Simulation summary

* Nb3Co2Si3 (Cmcm): GGA-PBE E_form -0.70 eV atom⁻¹
* AlMnSi (P4/nmm, No. 129): r²SCAN E_form -0.32 eV atom⁻¹
* Li₃As (P6₃/mmc, No. 194): r2SCANh E_form -0.84 eV atom⁻¹ [observed: formation enthalpy = -340 kJ/mol]
* Y₂NPo (R3̄m, No. 166): r2SCAN+rVV10 E_form -1.43 eV atom⁻¹
* BiBa₄AsO (I4mm, No. 107): r2SCAN+rVV10 E_form -1.77 eV atom⁻¹
* Mn3Co3SiP2 (P-6): GGA-PBE E_form -0.54 eV atom⁻¹
* RbLuSe2 (R-3m): r2SCAN+rVV10 E_form -1.97 eV atom⁻¹
* Bi3ScO3F6 (R-3): r²SCAN E_form -2.60 eV atom⁻¹
* Sb4SSeTe4 (Pm), sheet, 1 layer: PET-OMat-S+D3(BJ) (machine-learned potential) E_form -0.09 eV atom⁻¹
* AgPTe2 (R-3m): r2SCAN+rVV10 E_form 0.11 eV atom⁻¹
* TcEuH₈ (Amm2, No. 38): r²SCAN E_form -0.19 eV atom⁻¹
* SnCu₂BaSe₄ (Ama2, No. 40): r2SCAN+rVV10 E_form -0.87 eV atom⁻¹